Calculated properties

## InNi4La [No. 65]
r2SCAN results
color coordinate L*: 82
CIE a*: 1
color parameter b*: 7
CIELAB chroma C*: 8

## BiSn5Sb4 [No. 139]
r²SCAN+rVV10 results
color coordinate L*: 94
CIE a*: 0.00
color parameter b*: -1
CIELAB chroma C*: 1

## Ga7Ag5Y [No. 44]
r2SCAN results
color coordinate L*: 86
CIE a*: 1
color parameter b*: 1
CIELAB chroma C*: 2

## Sn4Pd15Ta [No. 123]
r2SCAN results
color coordinate L*: 84
CIE a*: 0.00
color parameter b*: 4
CIELAB chroma C*: 4

## Ru3VTa4 [No. 47]
r2SCAN results
color coordinate L*: 80
CIE a*: 1
color parameter b*: 1
CIELAB chroma C*: 2

## Sr2Pd4SnSb3 [P-4m2]
r2SCAN results
color coordinate L*: 78
CIE a*: -1
color parameter b*: 37
CIELAB chroma C*: 37

## Pr21Fe8C12Bi7 [No. 225]
r2SCAN results
color coordinate L*: 69
CIE a*: 1
color parameter b*: -5
CIELAB chroma C*: 5

## Zn5La6 [No. 71]
r2SCAN results
color coordinate L*: 82
CIE a*: 1
color parameter b*: 0.00
CIELAB chroma C*: 1

## Sn2Zr5Ge2 [No. 64]
r2SCAN results
color coordinate L*: 73
CIE a*: 0.00
color parameter b*: 2
CIELAB chroma C*: 2

## Zn4Au9Ag2 [No. 164]
r2SCAN results
color coordinate L*: 93
CIE a*: -3
color parameter b*: 8
CIELAB chroma C*: 9

## Sr2Au12Zn5 [R-3m]
r2SCAN results
color coordinate L*: 90
CIE a*: -2
color parameter b*: 11
CIELAB chroma C*: 11

## SrIn4Ga2 [Cmmm]
r2SCAN results
color coordinate L*: 89
CIE a*: 0.00
color parameter b*: 1
CIELAB chroma C*: 1

## CdRhTb4 [No. 216]
r2SCAN results
color coordinate L*: 79
CIE a*: -3
color parameter b*: -3
CIELAB chroma C*: 5

## In2RuNiLa6 [No. 148]
r2SCAN results
color coordinate L*: 81
CIE a*: -3
color parameter b*: 10
CIELAB chroma C*: 10

## MnN [No. 216]
r2SCAN results
color coordinate L*: 76
CIE a*: 0.00
color parameter b*: 11
CIELAB chroma C*: 11

## AgPt3 [No. 166]
r2SCAN results
color coordinate L*: 86
CIE a*: 1
color parameter b*: 4
CIELAB chroma C*: 4

## Mo2NbSi6 [No. 21]
r2SCAN results
color coordinate L*: 77
CIE a*: 0.00
color parameter b*: 1
CIELAB chroma C*: 1

## La4Sb3O4 [No. 38]
r2SCAN results
color coordinate L*: 64
CIE a*: -10
color parameter b*: -8
CIELAB chroma C*: 13

## In2LaCa [No. 123]
r2SCAN results
color coordinate L*: 83
CIE a*: 1
color parameter b*: 0.00
CIELAB chroma C*: 1

## Zn4Au5Pd [No. 123]
r2SCAN results
color coordinate L*: 88
CIE a*: 2
color parameter b*: 5
CIELAB chroma C*: 6

## Pd4Ho3Ge4 [No. 71]
r2SCAN results
color coordinate L*: 73
CIE a*: 1
color parameter b*: 0.00
CIELAB chroma C*: 1

## SnPt5Mn [No. 123]
r2SCAN results
color coordinate L*: 83
CIE a*: -1
color parameter b*: -1
CIELAB chroma C*: 1

## AgRuLa2C [No. 123]
r2SCAN results
color coordinate L*: 79
CIE a*: 0.00
color parameter b*: 12
CIELAB chroma C*: 12

## Zn6PdMg [No. 12]
r2SCAN results
color coordinate L*: 88
CIE a*: -1
color parameter b*: -1
CIELAB chroma C*: 1

## Zr3Rh2Cu [Cmmm]
r2SCAN results
color coordinate L*: 76
CIE a*: 7
color parameter b*: 19
CIELAB chroma C*: 20

## HfRuC [P-62m]
r2SCAN results
color coordinate L*: 76
CIE a*: -2
color parameter b*: -1
CIELAB chroma C*: 2

## Au7Ag2Cu2 [No. 44]
r2SCAN results
color coordinate L*: 84
CIE a*: 4
color parameter b*: 9
CIELAB chroma C*: 10

## Al4InPt3Y2 [No. 115]
r2SCAN results
color coordinate L*: 77
CIE a*: 7
color parameter b*: 6
CIELAB chroma C*: 9

## HoHg3 [P63/mmc]
r2SCAN results
color coordinate L*: 85
CIE a*: 3
color parameter b*: 6
CIELAB chroma C*: 6

## SnGa3In6 [No. 155]
r2SCAN results
color coordinate L*: 93
CIE a*: 1
color parameter b*: -1
CIELAB chroma C*: 2

## GaZrH [No. 62]
r2SCAN results
color coordinate L*: 77
CIE a*: -1
color parameter b*: 2
CIELAB chroma C*: 2

## Zn6Au4Ca [No. 187]
r2SCAN results
color coordinate L*: 92
CIE a*: -1
color parameter b*: 2
CIELAB chroma C*: 2